Simulation summary

WS2(0001)/BiGaO3(010) heterostructure; r²SCAN+rVV10 with HSE06 band edges; valence band offset (WS2 relative to BiGaO3): -0.04 eV; conduction band offset (WS2 relative to BiGaO3): -1.48 eV
ZrRh4Zn2Ga [#123]; DFT-r2SCAN; 4d-projected local density of states at the Fermi level per eV per zirconium atom: 0.22; 4d-projected local density of states at the Fermi level per eV per rhodium atom: 0.28; 3d-projected local density of states at the Fermi level per eV per zinc atom: 0.005; 4s-projected local density of states at the Fermi level per eV per gallium atom: 0.005; 4p-projected local density of states at the Fermi level per eV per gallium atom: 0.13
Y3Ag2Zn [#123]; DFT-r2SCAN; EFG tensor eigenvalue V_zz for Ag: -0.60 ×10²¹ V/m²; asymmetry parameter of the electric field gradient at Ag: 0.00; EFG tensor eigenvalue V_zz for Zn: 0.41 ×10²¹ V/m²; asymmetry parameter of the electric field gradient at Zn: 0.00; Zn NQCC (absolute value): 1.21 MHz; highest NQR transition frequency for Zn: 0.363 MHz
InGaTe3Se2 [#8], temperature: 300, bands: hse06, carriers: electrons, doping: 19; strained cells' levels (r²SCAN, without spin-orbit coupling); CBM deformation potential E_def: 2.4 eV
La3Pt2NiSn3, (10-10) film, about 13 Å thick (on the ordered crystal's own axes); DFT-r2SCAN; work function φ: 2.72 eV
NiSi4P4 [#1]; DFT-r2SCAN; interband imaginary permittivity ε″ at 0.5 eV: 8.3; interband imaginary permittivity ε″ at 0.75 eV: 9.9; interband imaginary permittivity ε″ at 1 eV: 8.8; interband imaginary permittivity ε″ at 1.25 eV: 7.5; interband imaginary permittivity ε″ at 1.5 eV: 7.5; interband imaginary permittivity ε″ at 2 eV: 9.7
Ba2Co3Rh3Pb4 [#191], 2 + 2 superlattice; DFT-PBEsol; calculated density: 10.64 g cm⁻³; average nearest-neighbor distance: 2.773 angstrom; lattice parameter a: 5.924 angstrom; unit-cell edge length c: 16.32 angstrom; average distance from Rh to its 8 nearest neighbors: 2.842 angstrom; average distance from Co to its 8 nearest neighbors: 2.782 angstrom
InBr3 [#12]; r²SCAN+rVV10; EFG tensor eigenvalue V_zz for In: 0.31 ×10²¹ V/m²; asymmetry parameter of the electric field gradient at In: 0.33; In NQCC (absolute value): 5.79 MHz; highest NQR transition frequency for In: 0.956 MHz
2H-WSe2, +1.12% shear strain between [1-100] and [11-20]; DFT-PBEsol (remark: doubtful); electron effective mass m*: 0.49 m_e
FeRu3Al4 [#139]; DFT-r2SCAN; distance between the nearest ruthenium and aluminum atoms: 2.52 angstrom; distance between the nearest iron and aluminum atoms: 2.59 angstrom
BaInBi3 [#31]; r²SCAN+rVV10; electronic density of states at the Fermi level N(E_F): 0.47 per eV per atom
La3Pd3Al8 [#71]; DFT-r2SCAN; σ_abs/V for a small spherical nanoparticle in water at λ = 400–700 nm: 14 μm²/μm³; σ_abs/V for a small spherical nanoparticle in water at λ = 700–1350 nm: 3.9 μm²/μm³
TcRu3 [#51]; DFT-r2SCAN; enthalpy of formation: -0.04 eV/atom
InGeTe [R-3m]; r²SCAN+rVV10; electronic density of states at the Fermi level N(E_F): 0.013 per eV per atom
In2CrZr2S6 [#12]; DFT-r2SCAN; average spin moment m_s per Cr site including the moments it induces: 3.9 Bohr magnetons
MgCd4S5 [R3m], at 300 K; r²SCAN+rVV10; size of cubic forces relative to harmonic forces in per cent for classical thermal motion: 23; percentage share of four-phonon interactions in the scattering of heat-conducting phonons: 28; percentage contribution of tunneling to thermal conductivity: 1
VW2B2 [#127]; DFT-r2SCAN; interband imaginary permittivity ε″ at 3 eV: 15; interband imaginary permittivity ε″ at 5 eV: 13
MgSeO3 [#62], substitutional carbon on the oxygen site (C_O), site 8d at 0.18 0.08 0.36, in the growth that favours it most; r²SCAN with HSE06 band edges; charge-state +3 formation energy (E_F at the VB maximum): 2.80 eV; charge-state +2 formation energy (E_F at the VB maximum): 4.15 eV; charge-state +1 formation energy (E_F at the VB maximum): 6.00 eV; charge-state -1 formation energy (E_F at the VB maximum): 10.98 eV; charge-state -2 formation energy (E_F at the VB maximum): 13.87 eV
Ag3PO4(100)/MgO(100) interface; r²SCAN+rVV10; work of separation (WoS): 0.920 J/m^2; minimum interfacial distance: 2.09 angstrom; potential step due to the interface dipole: 0.678 eV
GdSc4Fe5 [P4/m]; DFT-r2SCAN; elastic shear modulus: 29 GPa; elastic modulus: 78 GPa
Y2O2Te [#139]; DFT-r2SCAN; effective mass of electrons in the (001) plane: 1.1 m_e
MgZnGe2As4 [#82]; DFT-r2SCAN; calculated density: 4.70 g cm⁻³; E_hull (compound itself excluded from the hull): 16 meV/atom; cohesive energy of the solid: 3.08 eV/atom
Ba6Ga2O(0 1 0) slab [#14], Ba termination above Ba and Ga; DFT-r2SCAN; perpendicular relaxation of the outermost barium atoms away from the slab's central plane: -0.25 angstrom
Ba3LaO4 [C2/m]; DFT-r2SCAN; interband imaginary permittivity ε″ at 3 eV: 0.26; interband imaginary permittivity ε″ at 5 eV: 1.5